galena (PbS) by PBEsol -> cell volume (8 atoms) 205.4 Å³, volume per atom 25.67 Å³
InSbSe [Pm, #6] by r2SCAN+rVV10 -> conventional cell volume (Z = 2) 200.3 Å³
BaPbH4 [P-6m2] by PET-OMat-S (machine-learned potential) -> unit-cell volume (Z = 1) 89.62 Å³
face-centered cubic Ag by PBEsol -> volume of the conventional unit cell 66.55 Å³, number of atoms in the cell 4, volume per atom 16.64 Å³
Ru2PtNiAl4 [P4mm, #99] by HSE06 -> unit cell volume (Z = 1) 104.8 Å³
Fe2Al [P-3m1] by HSE06 -> volume of the conventional unit cell 38.44 Å³, number of formula units Z 1
Sc2Ga [I4/mmm, #139] by SCAN -> volume of the conventional unit cell 124.7 Å³, number of atoms in the cell 6, volume per atom 20.78 Å³
Ca3Pd4As4 [Immm, #71] by r2SCAN -> conventional cell volume (22 atoms) 442.6 Å³
Sc5PSe4 [I4/m, #87] by MACE-MPA-0 (machine-learned potential) -> conventional cell volume (Z = 2) 403.5 Å³
Sr3YFeN4 [P21/m, #11] by r2SCAN -> volume of the unit cell (72 atoms) 1301 Å³
Na2CaLaF8 [Pmmm, #47] by r2SCAN -> unit cell volume 169.4 Å³, number of formula units Z 1
HfSnO4 [Cmmm, #65] by WC -> unit cell volume 148.3 Å³, number of formula units Z 2
Hf3ZrRu4 [C2/m, #12] by PBEsol -> unit cell volume (32 atoms) 531.2 Å³
Co3OF5 [P1] by PBE+U -> conventional cell volume (9 atoms) 105.9 Å³
FrHgCu2S2 [C2/m, #12] by PBEsol -> cell volume V (Z = 2) 336.7 Å³
MoSi2-type TaNi2 by r2SCAN -> conventional cell volume (Z = 2) 77.40 Å³, volume per atom 12.90 Å³
CuV2F12 [P-1] by r2SCAN+D3(BJ) -> conventional cell volume 183.9 Å³, number of atoms in the cell 15
Cs2KRhCl6 [Fm-3m, #225] by PBEsol -> cell volume 1165 Å³, number of atoms in the cell 40
In4NAs2Sb [I-4] by PBEsol -> cell volume 411.1 Å³, number of formula units Z 2
Tm2CdS4 [Fd-3m, #227] by PBE+D3 -> volume of the conventional unit cell (56 atoms) 1351 Å³
Ba5SrPtHg2 [I4mm] by r2SCAN -> unit-cell volume 796.3 Å³, number of atoms in the cell 18
LiBeBr3 [Cmc21, #36] by PBE -> conventional cell volume (Z = 4) 533.4 Å³, volume per atom 26.67 Å³
MnScO3 [Cc, #9] by r2SCAN -> unit cell volume (Z = 4) 217.4 Å³
In2Ga2PSb3 [P3m1, #156] by rMS-RPBEl (remark: doubtful: the cell isn't fully relaxed) -> cell volume V 241.4 Å³, number of formula units Z 1
Zr2TiSnS2Se6 [P1, #1] by rVV10 -> conventional cell volume 301.9 Å³, number of atoms in the cell 12
GeSiC2 [R3m, #160] by PBEsol -> cell volume (hexagonal axes, 12 atoms) 133.3 Å³
YIrAgAl5 [C2/m, #12] by SevenNet-0 (machine-learned potential) -> unit-cell volume (32 atoms) 589.1 Å³
TeMoN2Br2 [P-6m2, #187] by PBE -> volume of the conventional unit cell (6 atoms) 112.5 Å³, volume per atom 18.75 Å³
Ru2PtPd [P4/mmm, #123] by SevenNet-0 (machine-learned potential) -> cell volume 58.82 Å³, number of formula units Z 1, volume per atom 14.71 Å³
Sc3InAl2N6 [P-3m1] by vdW-DF2 -> volume of the conventional unit cell (12 atoms) 134.9 Å³
Nb5Si2 [P21/m, #11] by r2SCAN -> cell volume V (Z = 6) 705.6 Å³, volume per atom 16.80 Å³
Pb4CdSe5 [I4/m, #87] by HSE06 -> unit cell volume 564.0 Å³, number of atoms in the cell 20